Calculated properties

Compound & Method & Remark & Result \\
\hline
GaN covered by a-Hf0.6Si0.4O1.45N0.36 & r2SCAN with hybrid band edges & a learned potential made the glass & ΔEv (barrier for holes from the semiconductor into the insulator) 0.322 eV \\
Zn3Ba/a-SiO2 & r2SCAN with HSE06 band edges & a learned potential made the glass; doubtful & hole barrier height 6.21 eV \\
TaAs(001) [I41md] on top of Bi12GeO20(100) [I23] & r2SCAN+rVV10 with HSE06 band edges & this method failed a lab check: a barrier's change between two metals on one substrate & hole barrier height 2.33 eV \\
crystalline Ta3VC4/a-ZrO2 & r2SCAN with HSE06 band edges & a learned potential made the glass; doubtful & hole barrier height 3.949 eV \\
1L-BiOI supported on TiS2 & r2SCAN+rVV10 with HSE06 band edges & this method failed a lab check: a barrier's change between two contacts, against spectra & hole barrier height 1.03 eV \\
Sn3Hf on amorphous Al2O3 & r2SCAN with HSE06 band edges & a learned potential made the glass; doubtful & hole barrier height 4.082 eV \\
crystalline Zr3TiN4 on amorphous Al2O3 & r2SCAN with HSE06 band edges & a learned potential made the glass; doubtful & hole barrier height 5.264 eV \\
crystalline Hf3WC4 on amorphous HfO2 with 2 O/nm² between them & r2SCAN with HSE06 band edges & a learned potential made the glass; doubtful & hole barrier height 3.124 eV \\